Computed values

When Br6CaTlU (P-31c, trigonal) is calculated with r²SCAN+U, the electron mass (in the ab plane) is 2.3 m_e and the electron mass (along c) is 3.4 m_e. When CaFeOSe (Pnma) is calculated with r2SCAN meta-GGA, the electron mass (along a) is 2.5 m_e, the electron mass (along b) is 3.7 m_e and the electron mass (along c) is 7.9 m_e. We ran r2SCAN meta-GGA on Cu2HgS3SeSi (Cm, monoclinic) and found that its electron mass (at 9° from a) is 0.15 m_e, its electron mass (along b) is 0.18 m_e and its electron mass (at 9° from the normal to the ab plane) is 0.22 m_e. When NNd3S3 (Pnma, orthorhombic) is calculated with r2SCAN meta-GGA, the electron mass (along b) is 0.32 m_e, the electron mass (along c) is 0.82 m_e and the electron mass (along a) is 0.94 m_e. We ran r²SCAN+U on Sr2TaVO6 (P21/c) and found that its electron mass (normal to the ab plane) is 0.71 m_e, its electron mass (along a) is 1.4 m_e and its electron mass (along b) is 1.4 m_e. We ran r²SCAN+U+rVV10 on Br9CaK3Mn2 (P-3m1, trigonal) and found that its electron mass (in the ab plane) is 1.2 m_e and its electron mass (along c) is 1.7 m_e. We ran r²SCAN+U on Mn2FeAlO6 (P1) and found that its electron mass (at 19° from [011]) is 1.1 m_e, its electron mass (at 16° from the normal to the bc plane) is 2.0 m_e and its electron mass (at 14° from [01−1]) is 4.1 m_e. We ran r²SCAN+rVV10 on Ba4CaCl10 (R-3m, rhombohedral) and found that its electron mass (in the ab plane) is 1.1 m_e and its electron mass (along c) is 1.3 m_e. When Cl6Eu5O4Si (C2/c, monoclinic) is calculated with r2SCAN meta-GGA, the electron mass (at 8° from the normal to the bc plane) is 0.45 m_e and the electron mass (across that direction) is 0.46 m_e. When C12H17NO3 (P-1, triclinic) is calculated with r²SCAN+rVV10, the electron mass (at 2° from [01−1]) is 1.1 m_e, the electron mass (at 16° from [111]) is 8.0 m_e and the electron mass (at 26° from [1−1−1]) is 14 m_e. We ran r²SCAN+rVV10 on C18H26N6O10 (P-1, triclinic) and found that its electron mass (at 2° from b) is 1.9 m_e and its electron mass (at 4° from the normal to the bc plane) is 3.2 m_e. When CsAgThSe3 (Cmcm) is calculated with r²SCAN+rVV10, the electron mass (along a) is 0.61 m_e, the electron mass (along b) is 1.8 m_e and the electron mass (along c) is 2.8 m_e. We ran r²SCAN+U on Ca5Co2O12Sc2 (C2, monoclinic) and found that its electron mass (normal to the bc plane) is 5.3 m_e, its electron mass (along b) is 6.8 m_e and its electron mass (along c) is 37 m_e. We ran r2SCAN meta-GGA on vanadium dioxyfluoride (Cc, monoclinic) and found that its electron mass (along c) is 0.48 m_e and its electron mass (along b) is 1.5 m_e. When Br5ClHfIn2 (I4mm, tetragonal) is calculated with r²SCAN+rVV10, the electron mass (in the ab plane) is 1.0 m_e and the electron mass (along c) is 6.2 m_e. When O9RhV3 (C2/c, monoclinic) is calculated with r2SCAN meta-GGA, the electron mass (at 5° from [10−1]) is 0.85 m_e, the electron mass (along b) is 1.4 m_e and the electron mass (at 18° from [101]) is 2.1 m_e.